| compound | space group | system | theory | result |
|---|---|---|---|---|
| Rb2Mo3O10 | C2/c | - | HSE06 | computed band gap 4.91 eV |
| ordered In0.5Ga0.5N | I-42d | N on the In site (NIn) | r2SCAN with HSE06 band edges | zero phonon line (electron capture at charge +2) 0.96 eV; relaxation energy (electron capture at charge +2) 1.18 eV; mean phonon energy (electron capture at charge +2) 36 meV; lower bound on the Huang Rhys factor (electron capture at charge +2) 32.7; classical barrier to nonradiative capture (electron capture at charge +2) 0.01 eV |